Computed values

orthorhombic MgS₂ (space group Pnnm) was studied in r²SCAN, where its lowest optical phonon at the zone centre (negative if imaginary) equals 92.95 cm⁻¹, its mean linear thermal expansion coefficient at 300 K equals 10.27 10⁻⁶/K, its mean Grüneisen parameter at 300 K equals 1.070, its heat capacity at constant pressure at 300 K equals 66.21 J/(mol K) and its entropy at 298.15 K equals 74.40 J/(mol K).